## KV(CO3)2 (space group P-1)
hybrid DFT (HSE06) results
theoretical VBM–CBM gap: 3.22 eV

## MnCu2Br6 (space group C2/c)
r2SCAN+U+rVV10 results
magnetic ordering (Curie) temperature: 71 K
magnetic transition temperature from mean-field theory (MFT): 163 K
Curie–Weiss θ: -113 K

## monoclinic zinc diarsenide, valence-band holes
r2SCAN + spin-orbit coupling results
remark: The undoped crystal's own electrons and holes change the coefficient by 10 μV/K or more up to 10¹⁸ per cm³ at 600 K and up to 10¹⁹ at 900 K, and the second set's often at heavier doping and lower temperature too. Those values hang on the gap, and on giving electrons and holes the same relaxation time. r2SCAN usually makes a gap too narrow. HSE06 gives these bands a gap of 0.91 eV
thermoelectric power at room temperature and a carrier density of 1e+18 cm⁻³: 464 μV/K
thermoelectric power at room temperature and a carrier density of 1e+19 cm⁻³: 270 μV/K
thermoelectric power at room temperature and a carrier density of 1e+20 cm⁻³: 100 μV/K
thermoelectric power at room temperature and a carrier density of 1e+21 cm⁻³: 24 μV/K

## EuCs2Br4 (space group I4/mmm)
r2SCAN+rVV10 shifted to the HSE06 gap results
direct absorption onset at α = 1 μm⁻¹: 2.98 eV
theoretical absorption onset relative to the band gap: 0.00 eV
direct absorption onset at α = 10 μm⁻¹: 3.83 eV
linear absorption coefficient (direct transitions, 589 nm): 0.00 per μm
maximum theoretical PV efficiency for a 0.5-micrometer-thick absorber (direct absorption only): 4.3 %

## Cu13Pd3 (space group Amm2)
DFT (r2SCAN) results
Pd 4d contribution to N(EF) in states per eV per Pd atom: 0.23
Cu 3d contribution to N(EF) in states per eV per Cu atom: 0.11

## Cs2Se, (010) film, about 10 Å thick, with Rb for the outermost Cs
HSEsol results
theoretical VBM–CBM gap: 2.43 eV

## Ga2SrBa2As4 (space group C2/m), at 300 K
r2SCAN+rVV10 results
κ_lat (a axis): 1.5 W/mK
phonon thermal conductivity along b: 2.7 W/mK
c-axis lattice thermal conductivity: 1.3 W/mK

## Cd2Sr3As2S2 (space group R-3m)
r2SCAN+rVV10 results
magnetic moment: 0.00 μB per atom

## Cu3TaS4(110) covered by Bi2SiO5(110)
r2SCAN+rVV10 results
ideal work of separation (W_sep): 1.08 J m⁻²
d_min (film–substrate): 1.91 Å
interface dipole (ID): -0.58 eV

## WSSe (space group P-6m2), P-6m2 order with 7% unlike pairs
rVV10 results
remark: doubtful: it includes the strain energy of another functional's geometry
E − E(P3m1 ordering): 0.952 meV per atom

## Ca3Ni2O5 (space group Immm)
PET-OMat-S (machine-learned potential) results
compression modulus: 109 GPa

## In3ZnHf5 (space group P63/mcm)
DFT (r2SCAN) results
g(EF): 0.60 per eV per atom